r2SCAN+U run on monoclinic LaCe₃Ti₄O₁₂ (space group Pm) finished: net magnetization = 0.3 μ_B/atom
r2SCAN run on Ti4MnRh5 (space group P4/mmm) finished: net magnetization = 0.5 μ_B/atom
r2SCAN run on MgZr3Rh2 (space group P4mm) finished: net magnetization = 0.2 μ_B/atom
r2SCAN run on VCrSi4 (space group P2) finished: net magnetization = 0.2 μ_B/atom
PBE0 run on monoclinic Na₂DyReO₆ (space group P2₁/c) (remark: 4f moments left out) finished: net magnetization = 0.0 μ_B/atom
HSE06 run on HgGaON (space group Pca21) finished: net magnetization = 0.0 μ_B/atom
r2SCAN run on CaGaC3 (space group Pmmm) finished: net magnetization = 0.0 μ_B/atom
LDA run on Co2Pt (space group P-3m1) finished: net magnetization = 1.2 μ_B/atom
r2SCAN+rVV10 run on monoclinic K₂Pa₂UTe₆ (space group C2/m) finished: net magnetization = 0.5 μ_B/atom
r2SCAN run on monoclinic Ru₃Rh₇ (space group C2/m) finished: net magnetization = 0.0 μ_B/atom
r2SCAN run on tetragonal Sr₅Ge₃H (space group I4/mcm) finished: net magnetization = 0.1 μ_B/atom
r2SCAN+rVV10 run on RbMn3Sb5 (space group P6/mmm) finished: net magnetization = 0.0 μ_B/atom